Simulation summary

ThNi2Si2 (space group I4/mmm)
functional: r2SCAN meta-GGA
unit cell volume: 157.7 Å³
number of formula units Z: 2

MnCuSe2 (space group No. 156)
functional: DFT (PBE)
unit cell volume (Z = 1): 90.54 Å³

Sn2V5Si (space group No. 140)
functional: r2SCAN meta-GGA
unit cell volume: 508.8 Å³
number of atoms in the cell: 32

Ba2NH (space group No. 166)
functional: r²SCANh
unit cell volume (hexagonal axes, Z = 3): 288.0 Å³